Calculated properties

trigonal Hf<sub>2</sub>PoO<sub>6</sub> (space group P-31m) was studied in DFT (r2SCAN), where its static dielectric constant equals 85.
Within DFT-LDA, monoclinic Be(SCN)<sub>2</sub> (space group C2) is found to have a static dielectric constant of 4.